Crystal	Symmetry	Functional	Elastic constant (C44) [GPa]	Elastic constant (C55) [GPa]	Elastic constant (C66) [GPa]	Elastic constant (C15) [GPa]	Elastic constant (C25) [GPa]	Elastic constant (C35) [GPa]
monoclinic Ba2W2N5	C2/m	r2SCAN	61.0	59.6	64.6	-10.6	25.5	-6.3